Formula  Space group  Method  Result
Co$_7$Pt  P$\bar{6}$m2  r2SCAN  conventional cell volume 90.96 Å³; number of formula units Z 1
ZrVTc  Imma  r2SCAN  conventional cell volume (Z = 4) 200.8 Å³; volume per atom 16.73 Å³
Cs3PS3  R3m  SevenNet-0 (machine-learned potential)  conventional cell volume (hexagonal axes, 21 atoms) 798.8 Å³
monoclinic CsH$_2$PO$_4$  P2$_1$/m  MS2  conventional cell volume (Z = 2) 236.5 Å³
Mg2Ir2P  P4/mbm  PBEsol  conventional cell volume 159.1 Å³; number of atoms in the cell 10
Ga$_2$TeS$_4$  I4/m  HSE06+D3  conventional cell volume 306.0 Å³; number of atoms in the cell 14
LiAg$_2$Al  Fm$\bar{3}$m  PBEsol  conventional cell volume 242.8 Å³; number of atoms in the cell 16
Ti2Cd5Zn2B2  P-6m2  r2SCAN  conventional cell volume 178.4 Å³; number of atoms in the cell 11
Ba$_3$Sc$_2$O$_5$F$_2$  I4mm  HSE06  conventional cell volume (Z = 2) 376.8 Å³
BaBi$_3$  Pm$\bar{3}$m  r2SCAN  conventional cell volume 137.2 Å³; number of formula units Z 1
W7N8  Ama2  r2SCAN  conventional cell volume 633.6 Å³; number of atoms in the cell 60
CaTe2F10  C2/c  r2SCAN+rVV10  conventional cell volume 706.7 Å³; number of formula units Z 4